First-principles data

thallium mercury aluminum chloride TlHg2AlCl4 [#1] / r2SCAN+rVV10 shifted to the HSE06 gap / theoretical blueshift of the absorption onset from the bandgap 0.40 eV / lowest photon energy with direct absorption coefficient α_dir ≥ 10 μm⁻¹ 2.61 eV / coefficient of direct absorption for 589 nm light 0.00 per μm / ideal solar cell efficiency for a 0.5 μm thick absorber with direct absorption only 10.4 %
copper titanium selenide Cu2TiSe3 [#11] / r2SCAN+rVV10 shifted to the HSE06 gap / theoretical blueshift of the absorption onset from the bandgap 0.05 eV / lowest photon energy with direct absorption coefficient α_dir ≥ 10 μm⁻¹ 1.41 eV / coefficient of direct absorption for 589 nm light 16 per μm / ideal solar cell efficiency for a 0.5 μm thick absorber with direct absorption only 28.5 %
dysprosium molybdenum oxide Dy5Mo2O12 [#5] / r2SCAN+U shifted to the HSE06 gap (remark: 4f levels left out) / theoretical blueshift of the absorption onset from the bandgap 0.26 eV / lowest photon energy with direct absorption coefficient α_dir ≥ 10 μm⁻¹ 3.58 eV / coefficient of direct absorption for 589 nm light 0.39 per μm / ideal solar cell efficiency for a 0.5 μm thick absorber with direct absorption only 10.5 %
Na2ErSbS4 [#10] / r2SCAN shifted to the HSE06 gap (remark: 4f levels left out) / theoretical blueshift of the absorption onset from the bandgap 0.27 eV / lowest photon energy with direct absorption coefficient α_dir ≥ 10 μm⁻¹ 3.04 eV / coefficient of direct absorption for 589 nm light 0.00 per μm / ideal solar cell efficiency for a 0.5 μm thick absorber with direct absorption only 12.7 %
barium gold antimonide Ba8AuSb5 [#82] / r2SCAN+rVV10 shifted to the HSE06 gap / theoretical blueshift of the absorption onset from the bandgap 0.12 eV / lowest photon energy with direct absorption coefficient α_dir ≥ 10 μm⁻¹ 1.52 eV / coefficient of direct absorption for 589 nm light 23 per μm / ideal solar cell efficiency for a 0.5 μm thick absorber with direct absorption only 29.0 %
Ba4BiAsO [#107] / r2SCAN+rVV10 shifted to the HSE06 gap / theoretical blueshift of the absorption onset from the bandgap 0.03 eV / lowest photon energy with direct absorption coefficient α_dir ≥ 10 μm⁻¹ 2.13 eV / coefficient of direct absorption for 589 nm light 9.0 per μm / ideal solar cell efficiency for a 0.5 μm thick absorber with direct absorption only 31.7 %
barium hafnium sulfide Ba5Hf4S13 [#139] / r2SCAN+rVV10 shifted to the HSE06 gap / theoretical blueshift of the absorption onset from the bandgap 0.63 eV / lowest photon energy with direct absorption coefficient α_dir ≥ 10 μm⁻¹ 2.54 eV / coefficient of direct absorption for 589 nm light 1.6 per μm / ideal solar cell efficiency for a 0.5 μm thick absorber with direct absorption only 15.3 %
manganese plutonium chloride MnPuCl6 [#12] / r2SCAN+U+rVV10 shifted to the HSE06 gap / theoretical blueshift of the absorption onset from the bandgap 0.16 eV / ideal solar cell efficiency for a 0.5 μm thick absorber with direct absorption only 20.6 %
In4SnS8 [R3m] / r2SCAN shifted to the HSE06 gap / theoretical blueshift of the absorption onset from the bandgap 0.90 eV / lowest photon energy with direct absorption coefficient α_dir ≥ 10 μm⁻¹ 3.35 eV / coefficient of direct absorption for 589 nm light 0.94 per μm / ideal solar cell efficiency for a 0.5 μm thick absorber with direct absorption only 17.5 %
bismuth indium sulfide BiInS3 [#11] / r2SCAN shifted to the HSE06 gap + SOC / theoretical blueshift of the absorption onset from the bandgap 0.16 eV / lowest photon energy with direct absorption coefficient α_dir ≥ 10 μm⁻¹ 2.11 eV / coefficient of direct absorption for 589 nm light 9.8 per μm / ideal solar cell efficiency for a 0.5 μm thick absorber with direct absorption only 25.9 %
rubidium copper zirconium selenide RbCuZrSe3 [#11] / r2SCAN+rVV10 shifted to the HSE06 gap / theoretical blueshift of the absorption onset from the bandgap 0.66 eV / lowest photon energy with direct absorption coefficient α_dir ≥ 10 μm⁻¹ 2.45 eV / coefficient of direct absorption for 589 nm light 6.5 per μm / ideal solar cell efficiency for a 0.5 μm thick absorber with direct absorption only 19.8 %
barium strontium gold nitride BaSrAuN [#63] / r2SCAN+rVV10 shifted to the HSE06 gap / theoretical blueshift of the absorption onset from the bandgap 0.16 eV / lowest photon energy with direct absorption coefficient α_dir ≥ 10 μm⁻¹ 1.19 eV / coefficient of direct absorption for 589 nm light 51 per μm / ideal solar cell efficiency for a 0.5 μm thick absorber with direct absorption only 0.1 %
Ba7Bi4O [C2/m] / r2SCAN+rVV10 shifted to the HSE06 gap / theoretical blueshift of the absorption onset from the bandgap 0.13 eV / lowest photon energy with direct absorption coefficient α_dir ≥ 10 μm⁻¹ 1.68 eV / coefficient of direct absorption for 589 nm light 13 per μm / ideal solar cell efficiency for a 0.5 μm thick absorber with direct absorption only 29.8 %
CsYMnTe3 [Cmcm] / r2SCAN+rVV10 shifted to the HSE06 gap / theoretical blueshift of the absorption onset from the bandgap 0.22 eV / lowest photon energy with direct absorption coefficient α_dir ≥ 10 μm⁻¹ 2.66 eV / coefficient of direct absorption for 589 nm light 0.00 per μm / ideal solar cell efficiency for a 0.5 μm thick absorber with direct absorption only 12.2 %
sodium actinium bismuth selenide Na3AcBi2Se6 [#12] / r2SCAN shifted to the HSE06 gap + SOC / theoretical blueshift of the absorption onset from the bandgap 0.18 eV / lowest photon energy with direct absorption coefficient α_dir ≥ 10 μm⁻¹ 2.24 eV / coefficient of direct absorption for 589 nm light 0.00 per μm / ideal solar cell efficiency for a 0.5 μm thick absorber with direct absorption only 18.0 %
osmium aluminum silicide Os3Al2Si3 [#2] / r2SCAN shifted to the HSE06 gap / theoretical blueshift of the absorption onset from the bandgap 0.06 eV / lowest photon energy with direct absorption coefficient α_dir ≥ 10 μm⁻¹ 1.81 eV / coefficient of direct absorption for 589 nm light 14 per μm / ideal solar cell efficiency for a 0.5 μm thick absorber with direct absorption only 30.3 %